Simulation summary

Compound & Space group & Functional & Unit-cell parameter a [angstrom] & Crystallographic density D_x [g/cm³] & Average distance from each atom to its closest neighbor [angstrom] & Mean bond length at the In site for 6-fold coordination [angstrom] & experimental value \\
\hline
rock-salt InN & Fm-3m & PBEsol & 4.640 & 8.563 & 2.320 & 2.320 & InN (P63mc): density = 6.81 g/cm³ (298 K) \\